Calculated properties

Formula & Symmetry & Method & Remark & Result \\
\hline
C₁₀H₂₀O₂ & P2₁, no. 4 & r²SCAN+rVV10 & - & E_hull 76 meV/atom; cohesion energy 4.33 eV per atom; calculated density 1.19 g/cm³ \\
a-Si-Mg-O-N (cation ratio Si:Mg = 70:30, N/(N+O) = 0.6) & - & r²SCAN+rVV10 & a learned potential made the glass & mass density (ρ) 2.90 g/cm³ \\
Sr-Au-Ga compound SrAuGa₆ & P4/mmm, no. 123 & DFT (r2SCAN) & - & R(450 nm) 59 %; R(550 nm) 56 %; R(633 nm) 54 %; R(650 nm) 54 % \\
lithium barium plutonium selenide LiBaPuSe₃ & Cmcm, no. 63 & r²SCAN+rVV10 shifted to the HSE06 gap & - & refractive index na at 589 nm 2.54; index of refraction along b at a wavelength of 589 nm 2.39; index of refraction along c at a wavelength of 589 nm 2.57 \\